Simulation summary

tetragonal ZnPd₂Ni [I4/mmm]
functional: DFT-r2SCAN
σ_abs/V for a small spherical nanoparticle in water at λ = 400–700 nm: 16 μm²/μm³
σ_abs/V for a small spherical nanoparticle in water at λ = 700–1350 nm: 5.1 μm²/μm³